Calculated properties

compound, space group, functional, result
Ag3Sn, P63/mmc, MACE-MPA-0 (machine-learned potential), unit-cell volume 156.2 Å³; number of atoms in the cell 8
AgGa2AsTe2, I-4m2, vdW-DF2, unit-cell volume (Z = 2) 382.3 Å³
InGa2Sb2Bi, P3m1, DFT-PBEsol, unit-cell volume 189.7 Å³; number of atoms in the cell 6; volume per atom 31.62 Å³
CrSnS2, P2_1/m, r2SCAN+rVV10, unit-cell volume (Z = 2) 164.3 Å³
CuSe, P-3m1, DFT-r2SCAN, unit-cell volume 157.6 Å³; number of formula units Z 4
PrZn2PN4, I-42m, DFT-r2SCAN, unit-cell volume (Z = 2) 188.2 Å³
Li4RhO4, I4/m, DFT-PBEsol, unit-cell volume 185.0 Å³; number of formula units Z 2
MgS, P42/mnm, DFT (LDA), unit-cell volume 182.9 Å³; number of formula units Z 4; volume per atom 22.86 Å³
chalcopyrite GaAlN2, -, PET-OMAD-S (machine-learned potential), unit-cell volume 174.8 Å³; number of atoms in the cell 16; volume per atom 10.93 Å³
Hf3ZrS8, I-42m, PET-OMAD-S (machine-learned potential), unit-cell volume (24 atoms) 480.6 Å³; volume per atom 20.02 Å³
In4GaN4Sb, R3m, SevenNet-l3i5 (machine-learned potential), "unit-cell volume (hexagonal axes, Z = 3) 546.7 Å³"
SrMgSe2, P4/mmm, DFT-PBEsol, unit-cell volume 103.0 Å³; number of atoms in the cell 4; volume per atom 25.76 Å³